Calculated properties

When Rh3Co4 in R3m is calculated with PBEsol+DMFT, the linear specific heat coefficient γ is 73.50 mJ/(mol K²). We ran PBEsol+DMFT on W2IrRh in Cmmm and found that its linear specific heat coefficient γ is 4.076 mJ/(mol K²).